{"formula": "Hf₂RhIr", "sg": "Pmmn", "xc": "r2SCAN", "reflectance at 450 nm [%]": 41, "reflectance at 550 nm [%]": 45, "reflectance at 633 nm [%]": 51, "reflectance at 650 nm [%]": 52}
{"formula": "Ba₂Rh₄SnSb₃", "sg": "P4̄m2", "xc": "r2SCAN", "Fermi-level DOS including spin-orbit effects [per eV per atom]": 0.62}
{"formula": "SrSnS2", "sg": "Cm", "case": "holes", "xc": "r2SCAN + spin-orbit coupling", "remark": "The undoped crystal's own electrons and holes change the coefficient by 10 μV/K or more up to 10¹⁸ per cm³ at 900 K, and the second set's often at heavier doping and lower temperature too. Those values hang on the gap, and on giving electrons and holes the same relaxation time. r2SCAN usually makes a gap too narrow. HSE06 gives these bands a gap of 0.82 eV", "(PF/τ)_max (300 K, abs(S) ≥ 100 μV/K) [×10¹⁰ W/(m K² s)]": 3.6, "(PF/τ)_max (600 K, abs(S) ≥ 100 μV/K) [×10¹⁰ W/(m K² s)]": 12, "(PF/τ)_max (900 K, abs(S) ≥ 100 μV/K) [×10¹⁰ W/(m K² s)]": 45}
{"formula": "amorphous S₀.₇₆Si₀.₂₄", "xc": "r2SCAN with HSE06's shift", "remark": "a learned potential made the glass", "refractive index at a wavelength of 1550 nm": 1.872}
{"formula": "PtGe₂–GaAs(110) interface", "xc": "r2SCAN", "energy per unit interface area [J/m2]": 0.65}
{"formula": "MgAl4As4Se", "sg": "R3m", "xc": "r2SCAN", "remark": "without LO-TO splitting", "highest optical phonon frequency at Γ [cm^-1]": 387}
{"formula": "amorphous silicon-boron-nitrogen-hydrogen (30 at.% Si, 15 at.% B, 40 at.% N and 15 at.% H, 2.541 g/cc)", "xc": "r2SCAN+rVV10", "remark": "a learned potential made the glass", "harmonic heat capacity at 100 K [J/(g K)]": 0.190, "harmonic heat capacity at 150 K [J/(g K)]": 0.354, "harmonic heat capacity at 200 K [J/(g K)]": 0.513, "harmonic heat capacity at 250 K [J/(g K)]": 0.657, "harmonic heat capacity at 300 K [J/(g K)]": 0.784, "harmonic heat capacity at 400 K [J/(g K)]": 0.981}
{"formula": "C₈H₈INO₄S", "sg": "P1̄", "xc": "r2SCAN+rVV10 shifted to the HSE06 gap", "energy at which direct absorption first reaches 1 per micrometre [eV]": 4.50, "theoretical E_onset − E_g [eV]": 0.04, "energy at which direct absorption first reaches 10 per micrometre [eV]": 4.58, "direct absorption coefficient at 589 nm [per μm]": 0.00, "ideal solar cell efficiency η (thickness L = 0.5 μm, direct absorption) [%]": 0.0}